Compound	Space group	Case	Theory	Result
Sr₂CaZn₃	P4/mmm	-	r²SCAN	electronic DOS at the Fermi energy 0.69 per eV per atom
BaSrH₂Cl₂	P4mm	-	r²SCAN	Vzz at the Ba nucleus -0.81 ×10²¹ V/m²; (Vxx − Vyy)/Vzz at the Ba site 0.00; magnitude of e²qQ/h at the Ba site 4.62 MHz; highest Ba NQR frequency 2.31 MHz; Vzz at the Sr nucleus 0.69 ×10²¹ V/m²; (Vxx − Vyy)/Vzz at the Sr site 0.00
Zr2Ni2GaBi	I-42d	(101) surface, ending in half a plane of Ni over ZrBi, Ni and ZrGa, from the bulk band edges	HSE	surface EA 3.7 eV
Ca₂MgZn₄Ga₃	P4̄m2	-	r²SCAN	unscreened plasma frequency 5.69 eV; RMS Fermi velocity 7.84 ×10⁵ m/s; ρ0λ product 12.4 ×10⁻¹⁶ Ω m²; smallest principal plasma frequency 5.40 eV; maximum Drude plasma frequency 5.83 eV; best-axis ρλ 11.3 ×10⁻¹⁶ Ω m²